Calculated properties

Mg3TaPt12 (P4/mmm) by r2SCAN => net magnetic moment 0.00 μB/formula unit
HfNb<sub>3</sub>C<sub>4</sub> (#12) by r2SCAN => total magnetization 0.00 μB per formula unit
RaPo (#225) by r2SCAN => magnetic moment per formula unit 0.00 μB
Ac<sub>2</sub>GeCl<sub>2</sub> (#164) by PBE => total spin moment 0.00 μB/formula unit
CoPdNi (#156) by r2SCAN (remark: another spin order may be lower) => magnetic moment 3.00 μB per formula unit
perovskite YTiO<sub>3</sub> by r2SCAN+U => total spin moment 1.0 μB per formula unit
Mn<sub>2</sub>SnS<sub>4</sub> (#65) by r2SCAN => magnetic moment 0.00 μB per formula unit
Ag<sub>3</sub>SbTe<sub>3</sub> (#148) by r2SCAN+rVV10 => total magnetic moment per formula unit 0.00 μB
La<sub>3</sub>AlC<sub>3</sub> (#14) by r2SCAN => net magnetic moment 0.00 μB per formula unit
orthorhombic ZnGeN2 (Pna21) by HSE06 => total magnetic moment 0.00 μB/formula unit
Ta<sub>6</sub>MnNi<sub>2</sub> (#140) by r2SCAN => total magnetic moment 0.00 μB/formula unit
SbSeCl (#11) by r2SCAN+D4 => magnetic moment 0.00 μB per formula unit
TlSbO<sub>4</sub> (#109) by r2SCAN+rVV10 => magnetic moment per formula unit 0.00 μB
LaSc<sub>3</sub>Te<sub>6</sub> (#11) by r2SCAN+rVV10 => magnetic moment 0.00 μB per formula unit
L12 MnPt<sub>3</sub> (#221) by PBEsol => net magnetic moment 4.19 μB per formula unit
ScFe<sub>2</sub>Co<sub>4</sub>Pt<sub>9</sub> (#123) by r2SCAN (remark: the magnetic order is undecided) => magnetic moment per formula unit 17.46 μB
Gd<sub>8</sub>O<sub>5</sub>N<sub>4</sub>H<sub>2</sub> (#166) by r2SCAN => net moment per formula unit 0.00 μB
CoFeCr4S8 (F-43m) by PBEsol (remark: not the ground state; doubtful) => magnetic moment 11.73 μB/formula unit
Ti4Mn3Cu (P4/mmm) by r2SCAN => magnetic moment 1.89 μB per formula unit
Pb<sub>4</sub>As<sub>3</sub> (#166) by rev-vdW-DF2 => magnetic moment per formula unit 0.00 μB
HfZrSn<sub>2</sub>O<sub>6</sub> (#146) by r2SCAN+rVV10 => net moment 0.00 μB/formula unit
HfNb2VO8 (Cmmm) by PBEsol (remark: another spin order may be lower) => net moment per formula unit 2.72 μB
CoPtNi<sub>2</sub> (#160) by PBEsol (remark: another spin order may be lower) => magnetic moment per formula unit 3.32 μB
Sr<sub>16</sub>Fe<sub>16</sub>O<sub>47</sub> (#139) by r2SCAN+U => net moment per formula unit 66.00 μB